Crystal & Space group & Case & Functional & Remark & Result \\
\hline
rhombohedral AcThPt$_2$ & R$\bar{3}$m & - & r²SCAN & - & colour parameter L* 90; CIE a* -15; CIELAB b* (+ yellow, − blue) 15; C* 21 \\
orthorhombic C$_6$H$_6$CuN$_5$ & Pmmn & - & r2SCAN+rVV10 & - & lattice vibrational free energy at 50 K 177 meV per atom; lattice vibrational free energy at 100 K 174 meV per atom; lattice vibrational free energy at 200 K 164 meV per atom; lattice vibrational free energy at 298 K 148 meV per atom; lattice vibrational free energy at 600 K 75 meV per atom; lattice vibrational free energy at 1000 K -63 meV per atom \\
monoclinic La$_3$YO$_6$ & Cm & - & r²SCAN & - & shear modulus G 48 GPa; E 129 GPa \\
cubic Mg$_6$PdO$_8$ & Fm$\bar{3}$m & p-type carriers & r2SCAN+SOC & The holes are so heavy that they may hop rather than move in bands, which the calculation assumes & Seebeck coefficient at 600 K and a carrier concentration of 1e+18 cm⁻³ 866 μV/K; Seebeck coefficient at 600 K and a carrier concentration of 1e+19 cm⁻³ 668 μV/K; Seebeck coefficient at 600 K and a carrier concentration of 1e+20 cm⁻³ 470 μV/K; Seebeck coefficient at 600 K and a carrier concentration of 1e+21 cm⁻³ 275 μV/K \\
monoclinic MgSbSeSI & C2/m & - & r2SCAN+SOC & - & average volume per atom 26.9 A^3/atom \\
thiospinel CuIr2S4 & Fd-3m & - & r2SCAN+rVV10 & - & signed spin polarisation of the current (majority +, minority −) 0.00 %; root-mean-square band velocity at E$_F$ 2.59 10⁵ m/s; smallest principal plasma frequency 2.31 eV; resistivity–mean free path product 24.6 10⁻¹⁶ Ω m²; resistivity–mean free path product along the most favorable axis 24.6 10⁻¹⁶ Ω m²; ρ$_{0λ}$ along the worst transport axis 24.6 10⁻¹⁶ Ω m² \\
monoclinic Cu$_2$Al$_2$Se$_3$S & C2 & - & r²SCAN & - & maximum e$_{33}$ over all directions 0.12 C m⁻²; longitudinal d$_{max}$ 1.2 pC/N; maximum shear piezoelectric charge constant 1.9 pC/N; magnitude of d$_h$ 0.6 pC/N; maximum longitudinal piezoelectric voltage coefficient g$_{33}$* 15.7 mV m/N; largest squared electromechanical coupling coefficient for thickness vibration 0.1 % \\
Y8Sn5P & I-4 & - & r²SCAN & - & zz component of the P electric-field-gradient tensor in its principal axis system 4.15 ×10²¹ V/m²; (V$_{xx}$ − V$_{yy}$)/V$_{zz}$ at the P site 0.00 \\
hexagonal Na$_2$CdSn & P6$_3$/mmc & p-type carriers & HSE06+SOC & - & maximum PF/τ at room temperature 6.1 ×10¹⁰ W/(m K² s); maximum PF/τ at 600 K 19 ×10¹⁰ W/(m K² s); maximum PF/τ at 900 K 35 ×10¹⁰ W/(m K² s) \\
rhombohedral Tl$_2$O(0001) deposited on cubic Ge(111) & - & - & r2SCAN+rVV10 & - & work of interfacial separation 0.777 J m⁻²; d$_{min}$ (film–substrate) 2.75 Å; interface dipole potential step ΔV -0.838 eV \\
PmCuOS & P4/nmm & - & r²SCAN & - & 3p-projected electron count per S site in the occupied bands 4.9; occupied S 3p band center relative to the valence band maximum -3.86 eV \\
tetragonal Sc$_3$Ni$_2$Ag & P4/mmm & - & r²SCAN & - & imaginary dielectric function ε$_2$ (interband only) at 0.5 eV 43; imaginary dielectric function ε$_2$ (interband only) at 0.75 eV 23; imaginary dielectric function ε$_2$ (interband only) at 1 eV 17; imaginary dielectric function ε$_2$ (interband only) at 1.25 eV 11; imaginary dielectric function ε$_2$ (interband only) at 1.5 eV 6.7; imaginary dielectric function ε$_2$ (interband only) at 2 eV 5.9 \\